Simulation summary

compound  space group  theory  result
B1 BaSe  -  PBEsol  unit cell volume 281.0 Å³; number of atoms in the cell 8
CuAg3In4Te8  Cm  r2SCAN  unit cell volume 1065 Å³; number of formula units Z 2
CaHfO3  R3c  r2SCAN0  volume of the conventional unit cell (hexagonal axes, 30 atoms) 386.4 Å³; volume per atom 12.88 Å³
HfPt2S6  R-3  rev-vdW-DF2  unit cell volume (hexagonal axes, 27 atoms) 547.6 Å³
VCoCd2  P4/mmm  PBEsol  unit cell volume (Z = 1) 63.62 Å³
Ba2MgIn6  P-3m1  r2SCAN  cell volume V 268.0 Å³; number of formula units Z 1
TaMoPt2Al4  Pmmm  BEEF-vdW  conventional cell volume 124.7 Å³; number of formula units Z 1
AgSbSe2  P3m1  PBEsol  cell volume V 115.4 Å³; number of atoms in the cell 4
Ag3HfBr7  Cm  SevenNet-l3i5 (machine-learned potential)  volume of the unit cell (22 atoms) 808.1 Å³; volume per atom 36.73 Å³
CaIrAg  Imma  r2SCAN  volume of the unit cell 232.0 Å³; number of atoms in the cell 12
MgTaN2  R-3m  r2SCAN+SOC  cell volume V (hexagonal axes, Z = 3) 124.3 Å³
Ti4AuZnC2  P-6m2  AM05  volume of the conventional unit cell (8 atoms) 107.5 Å³
SiGe11  P3m1  GFN1-xTB (tight binding)  volume of the unit cell (Z = 1) 289.6 Å³
Hg2Zn2Se3Te  Pm  Stillinger-Weber (force field)  unit cell volume 214.1 Å³; number of formula units Z 1; volume per atom 26.77 Å³
Mg4Cd2P2I5Cl  I4/mmm  PBE  unit cell volume 781.5 Å³; number of formula units Z 2
CsLi3Cl4  Cmmm  HISS+SOC  unit cell volume 374.2 Å³; number of formula units Z 2; volume per atom 23.39 Å³